First-principles data

Task: estimate the HSE06 result for V4CrFe (#123).
Answer: lowest ω_opt(Γ) (< 0 if imaginary) 121.8 cm^-1

Q: What does r²SCAN give for Sc3Au2Ga4 (#12)?
A: The N(E_F) is 0.43 per eV per atom.

Q: What does r2SCAN + spin-orbit coupling give for RbAl3P6O20 (#20)?
A: The valence-band spin splitting is 0.00 meV and the conduction-electron spin splitting is 0.00 meV.

Q: What does r2SCAN+rVV10 give for C13H16N4O3 (#2)?
A: The single-crystal elastic constant C24 is 2.1 GPa, the single-crystal elastic constant C25 is 3.4 GPa, the single-crystal elastic constant C26 is -1.9 GPa, the single-crystal elastic constant C34 is 9.5 GPa, the single-crystal elastic constant C35 is 5.5 GPa and the single-crystal elastic constant C36 is 4.7 GPa.

Task: estimate the r²SCAN result for the 119Sn nuclear gamma resonance (NGR) spectrum of Sc4In3Sn (#25).
Answer: Sn isomer shift relative to CaSnO3 or SnO2 1.84 mm/s, Sn quadrupole splitting 0.68 mm/s, tin electric field gradient (V_zz) -8.12 ×10²¹ V/m² and η_Q(Sn) 0.23

Q: What does r²SCAN give for Np2AsN2 (#164)?
A: The CIE 1976 lightness is 73, the color coordinate a* is -2, the yellowness (b*) is 4 and the CIELAB chroma is 4.

Q: What does r2SCAN+rVV10 give for trigonal Pr2O3 (0001) on a Pr2O2Se (0001) substrate?
A: The ideal work of separation is 2.44 J/m2, the shortest nearest-neighbor distance across the interface is 2.37 angstrom and the interfacial dipole is -0.313 eV.

Task: estimate the r2SCAN+rVV10 result for Y4GeBi2Se (P2/m).
Answer: interband ε_2 averaged over 800–2500 nm 13